Simulation summary

Within r²SCAN, intermetallic YPt2In7 (I4/mmm, No. 139) is found to have a reflectance trough wavelength of 630 nm and a R_min at the reflectivity dip of 60 %. YAg2GeSe4 (Cm) was studied in r²SCAN, where its reflectance trough wavelength equals 730 nm and its R_min at the reflectivity dip equals 20 %. Within r²SCAN, Ni3ZnB (P63/mmc) is found to have a reflectance trough wavelength of 460 nm and a R_min at the reflectivity dip of 31 %. AcRuSiH (P4/nmm) was studied in r²SCAN, where its reflectance trough wavelength equals 700 nm and its R_min at the reflectivity dip equals 35 %.